Computed values

C₁₅H₁₂F₂O₂ (P1̄); r2SCAN+rVV10; calculated band gap E_g 3.23 eV
RbHo(SeO₄)₂ (P3̄); HSE06 (remark: 4f levels left out); calculated band gap E_g 6.16 eV
Rb₅KH₆ (C2/m); HSE06; calculated band gap E_g 3.97 eV
AgInSnBr₆ (P4₂nm); r2SCAN+rVV10; calculated band gap E_g 1.74 eV
Zr₂SSeTe₂ (Imm2); PBEsol (remark: doubtful: the gap is so narrow that the bands may be crossed or inverted); calculated band gap E_g 0.06 eV
NaCuPO₄ (P2₁/c); r2SCAN+U; calculated band gap E_g 2.06 eV
MnGeI4 (C2/m); r2SCAN+rVV10; calculated band gap E_g 2.12 eV
Mn₀.₅Ni₀.₅WO₄ (P2/c), random substitutional alloy; HSE06; calculated band gap E_g 3.04 eV